DFT results

Compound, Space group, Method, Remark, Calculated onset–gap separation (E_onset − E_gap) [eV], Energy at which direct absorption first reaches 10 per micrometre [eV], Absorption coefficient at 589 nm from direct transitions [per μm], Photovoltaic efficiency limit of a 0.5 μm film from direct optical transitions [%]
PtSnSe4 (platinum tin selenide), P2/m, r²SCAN+rVV10 shifted to the HSE06 gap, -, 0.40, 1.64, 23, 19.9
SmH2I, R-3m, r²SCAN+rVV10 shifted to the HSE06 gap, 4f levels left out, 0.32, 2.64, 0.00, 8.5
Hg2SIBr, C2/m, r²SCAN+rVV10 shifted to the HSE06 gap, -, 0.24, 2.94, 0.00, 15.3
Ba2BiAlSe5 (barium bismuth aluminum selenide), Cmc2_1, r²SCAN+rVV10 shifted to the HSE06 gap, -, 0.28, 3.13, 0.00, 8.8
SnCaGe2O6, C2/c, r²SCAN shifted to the HSE06 gap, -, 0.17, 3.66, 0.00, 7.2
AcHfIrO6 (actinium hafnium iridium oxide), P312, r²SCAN shifted to the HSE06 gap, -, 0.00, 1.69, 3.6, 27.0
TmK2SbTe4, P2/m, r²SCAN+rVV10 shifted to the HSE06 gap, 4f levels left out, 0.16, 2.26, 2.0, 22.6
Rb2CeBiSe4 (rubidium cerium bismuth selenide), P2/m, r²SCAN+rVV10 shifted to the HSE06 gap, -, 1.69, 4.53, 0.00, 3.5
Ga2AlCrSe6, C2/c, r²SCAN shifted to the HSE06 gap, -, 0.27, 2.24, 9.3, 23.9
NiCoFeO4 (nickel cobalt iron oxide), Imma, r²SCAN+U shifted to the HSE06 gap, -, 0.16, 3.27, 0.00, 8.9
Fr2Cu2TiTe4 (francium copper titanium telluride), C222, r²SCAN+rVV10 shifted to the HSE06 gap, -, 0.46, 2.39, 2.1, 15.6
Ba2HfTe4 (barium hafnium telluride), P2_1/m, r²SCAN+rVV10 shifted to the HSE06 gap, -, 0.39, 2.81, 0.011, 13.9
BiCu2AlS4 (bismuth copper aluminum sulfide), I-42m, r²SCAN shifted to the HSE06 gap + spin-orbit coupling, -, 0.49, 1.76, 20, 17.3
CrGeON, Pmc2_1, r²SCAN shifted to the HSE06 gap, -, 0.38, 1.73, 34, 20.7
MnTiV4O12 (manganese titanium vanadium oxide), C2, r²SCAN+U shifted to the HSE06 gap, -, 0.17, 3.03, 0.00, 14.8
Tl6Br5F, C2/m, r²SCAN+rVV10 shifted to the HSE06 gap, -, 0.36, 3.51, 0.00, 8.9
NbCs2Cl2F4, C2/m, r²SCAN+rVV10 shifted to the HSE06 gap, -, 0.09, 6.00, 0.00, 3.4
HfTiS6 (hafnium titanium sulfide), Pm, r²SCAN+rVV10 shifted to the HSE06 gap, -, 0.16, 2.40, 3.3, 24.9
Ta2CoRhSn2, Pm, r²SCAN shifted to the HSE06 gap, -, 0.52, 2.17, 7.1, 18.8
ScAgBaSe2S, Cmcm, r²SCAN shifted to the HSE06 gap, -, 0.36, 3.08, 0.00, 13.8
K3BaCu7S6 (potassium barium copper sulfide), C2/m, r²SCAN shifted to the HSE06 gap, -, 0.01, 2.24, 1.8, 31.0
CaGa2As2 (calcium gallium arsenide), P2/m, r²SCAN shifted to the HSE06 gap, -, 0.36, 2.27, 6.1, 23.0
Ca2ZnN2 (calcium zinc nitride), C2/m, r²SCAN shifted to the HSE06 gap, -, 0.05, 2.61, 4.6, 30.5
Rb2PdIBr3, Amm2, r²SCAN+rVV10 shifted to the HSE06 gap, -, 0.80, 3.27, 0.00, 4.5